Computed values

Pm-3m NbRh3(100) on Fd-3m ZnGa2O4(100)
functional: r2SCAN+rVV10
shortest distance across: 1.90 Å

Fm-3m Co2FeAl(111) on P63/mmc InGaO3(0001)
functional: r2SCAN+rVV10
shortest distance across: 1.76 Å
interface dipole: -0.39 eV

hexagonal Yb3Si5(10-10)/hexagonal BeO(10-10) interface
functional: r2SCAN+rVV10
shortest distance across: 2.33 Å
interface dipole: -0.13 eV

orthorhombic Nb5B6(010)/orthorhombic BaZnOS(010) interface
functional: r2SCAN+rVV10
shortest distance across: 2.47 Å
interface dipole: 0.66 eV

hexagonal Ti2AlC(0001)/trigonal SiO2(10-10) interface
functional: r2SCAN+rVV10
shortest distance across: 1.99 Å

Fm-3m YN(100) on Pn-3m Ag2O(100)
functional: r2SCAN+rVV10
shortest distance across: 2.23 Å
interface dipole: -1.06 eV

trigonal SrMg2N2(10-11)/SiO2(001) [P41212] interface
functional: r2SCAN+rVV10
shortest distance across: 1.69 Å

orthorhombic HfSi(001)/tetragonal Bi2O2Te(112) interface
functional: r2SCAN+rVV10
shortest distance across: 2.04 Å